Calculated properties

When NiTe2 in R-3m is calculated with r2SCAN meta-GGA, the unit cell volume (hexagonal axes, 9 atoms) is 233.5 Å³ and the volume per atom is 25.95 Å³.
When Mo₃CoB₃ in Cmcm, No. 63 is calculated with r2SCAN meta-GGA, the volume of the unit cell is 285.0 Å³ and the number of atoms in the cell is 28.